[DFT (r2SCAN)] PdPtCu₂ (R3m): ρλ along the worst axis = 15.8 ×10⁻¹⁶ Ω m²
[DFT (r2SCAN)] Ba₆ZnGa₃ (P2₁/m): ρλ along the worst axis = 79.8 ×10⁻¹⁶ Ω m²
[DFT (r2SCAN)] SrCuAs₂ (I4/mmm): ρλ along the worst axis = 102 ×10⁻¹⁶ Ω m²
[DFT (r2SCAN)] Pd5Ag2 (R-3m): ρλ along the worst axis = 12.6 ×10⁻¹⁶ Ω m²
[DFT (r2SCAN)] Ti₆FeCo (Amm2): ρλ along the worst axis = 63.4 ×10⁻¹⁶ Ω m²
[DFT (r2SCAN)] Mg₅Ta₃N₈ (R3̄m): ρλ along the worst axis = 32.4 ×10⁻¹⁶ Ω m²
[DFT (r2SCAN)] La3Al5 (Cmcm): ρλ along the worst axis = 41.8 ×10⁻¹⁶ Ω m²
[DFT (r2SCAN)] LaRhSi (P2₁/c): ρλ along the worst axis = 50.6 ×10⁻¹⁶ Ω m²
[DFT (r2SCAN)] Zr₄AuC₃ (P6₃/mmc): ρλ along the worst axis = 28.0 ×10⁻¹⁶ Ω m², spin polarisation of the current = 0.0 %
[DFT (r2SCAN)] NiAuAl (I4mm): ρλ along the worst axis = 10.6 ×10⁻¹⁶ Ω m²
[DFT (r2SCAN)] Nb4W5 (I4/mmm): ρλ along the worst axis = 9.36 ×10⁻¹⁶ Ω m²
[DFT (r2SCAN)] BaCu9Ge4 (I4/mcm): ρλ along the worst axis = 36.2 ×10⁻¹⁶ Ω m²
[DFT (r2SCAN)] Ru₂GaP (P4/mmm): ρλ along the worst axis = 17.8 ×10⁻¹⁶ Ω m²
[DFT (r2SCAN)] Zr2FeIr9 (P4/mmm): ρλ along the worst axis = 13.5 ×10⁻¹⁶ Ω m², spin polarisation of the current = -7 %
[DFT (r2SCAN)] Mn₂Pd₄Pt₃ (C2/m): ρλ along the worst axis = 20.5 ×10⁻¹⁶ Ω m²
[DFT (r2SCAN)] CuAgZn₆ (P4/mmm): ρλ along the worst axis = 10.9 ×10⁻¹⁶ Ω m²
[DFT (r2SCAN)] BaPtZn₂ (Cmcm): ρλ along the worst axis = 35.3 ×10⁻¹⁶ Ω m²
[DFT (r2SCAN)] MnFeAs₄ (P2/m): ρλ along the worst axis = 664 ×10⁻¹⁶ Ω m²
[DFT (r2SCAN)] MnPt₁₂Sn₃ (P4/mmm): ρλ along the worst axis = 54.8 ×10⁻¹⁶ Ω m², spin polarisation of the current = 22 %
[DFT (r2SCAN)] Pt₅CuSi (P4/mmm): ρλ along the worst axis = 8.65 ×10⁻¹⁶ Ω m²
[DFT (r2SCAN)] Sc2PdZn (P4/mmm): ρλ along the worst axis = 12.7 ×10⁻¹⁶ Ω m²
[DFT (r2SCAN)] Sr2Pd3Al4Ge (P-4m2): ρλ along the worst axis = 75.3 ×10⁻¹⁶ Ω m²
[r²SCAN+rVV10] TlFeUSe₃ (Cmcm): ρλ along the worst axis = 284 ×10⁻¹⁶ Ω m², spin polarisation of the current = -100 %
[DFT (r2SCAN)] SrRh₂Cu (R3m): ρλ along the worst axis = 102 ×10⁻¹⁶ Ω m², spin polarisation of the current = 17 %
[DFT (r2SCAN)] ScHfGa₂ (P4/mmm): ρλ along the worst axis = 14.6 ×10⁻¹⁶ Ω m², spin polarisation of the current = -2 %
[DFT (r2SCAN)] TiV₄Ga (Cmmm): ρλ along the worst axis = 27.2 ×10⁻¹⁶ Ω m²
[r²SCAN+rVV10] Ba₂ZnBi₅ (I4mm): ρλ along the worst axis = 29.9 ×10⁻¹⁶ Ω m²
[DFT (r2SCAN)] Ca3Ir2Zn3 (Cmcm): ρλ along the worst axis = 35.3 ×10⁻¹⁶ Ω m²
[DFT (r2SCAN)] Co₁₃Ga₃ (Amm2): ρλ along the worst axis = 17.7 ×10⁻¹⁶ Ω m², spin polarisation of the current = 79 %
[DFT (r2SCAN)] YScPdZn (P4mm): ρλ along the worst axis = 16.5 ×10⁻¹⁶ Ω m²
[DFT (r2SCAN)] GdNiIn₂ (Cmcm): ρλ along the worst axis = 21.2 ×10⁻¹⁶ Ω m², spin polarisation of the current = -16 %
[r²SCAN+rVV10] La₅PtTe₄ (I4/mmm): ρλ along the worst axis = 50.4 ×10⁻¹⁶ Ω m²